| crystal | space group | method | result |
|---|---|---|---|
| C13H2 | No. 2 | r2SCAN+rVV10 | unit cell volume (Z = 2) 263.1 Å³; volume per atom 8.770 Å³ |
| Ge4Ni15Ta | No. 123 | r2SCAN | unit cell volume (Z = 1) 224.6 Å³; volume per atom 11.23 Å³ |